trigonal Ti₂O (10-10) deposited on anti-ThCr2Si2-type La₂BiO₂ (103) | r2SCAN+rVV10 | work of separation W_sep 2.43 J/m^2 | minimum atom–atom distance between film and substrate 1.87 Å | contact potential difference V_CPD 0.15 eV
fcc Au (100) deposited on tetragonal Pb₂ZrTiO₆ (110) [perovskite (100)] | r2SCAN+rVV10 (remark: this method failed a lab check: work of separation) | work of separation W_sep 1.05 J/m^2
cubic IrP₃ (110) deposited on cubic TiPtGe (110) | r2SCAN+rVV10 | work of separation W_sep 2.98 J/m^2 | minimum atom–atom distance between film and substrate 2.34 Å | interfacial dipole 0.317 eV
orthorhombic TiGe₂ (001) deposited on cubic LaB₆ (111), coincidence cell 2 | r2SCAN+rVV10 | work of separation W_sep 1.95 J/m^2 | minimum atom–atom distance between film and substrate 2.15 Å | contact potential difference V_CPD -0.0147 eV
hexagonal NbSe₂ (0001) deposited on monoclinic In₂Ge₂O₇ (110) | r2SCAN+rVV10 (remark: this method failed a lab check: work of separation) | work of separation W_sep 0.348 J/m^2
antiperovskite Sr₃BiN (110) deposited on hexagonal AlN (11-20) | r2SCAN+rVV10 | work of separation W_sep 0.69 J/m^2 | minimum atom–atom distance between film and substrate 2.58 Å | interfacial dipole -0.96 eV
TiSi2-type RuAl₂ (001) deposited on rhombohedral Bi₂Se₃ (0001) | r2SCAN+rVV10 | work of separation W_sep 0.90 J/m^2 | minimum atom–atom distance between film and substrate 2.54 Å
tetragonal Cu₂HgGeS₄ (001) deposited on cubic GaAs (110), coincidence cell 2 | r2SCAN+rVV10 | work of separation W_sep 0.429 J/m^2 | minimum atom–atom distance between film and substrate 2.42 Å | interfacial dipole -0.0289 eV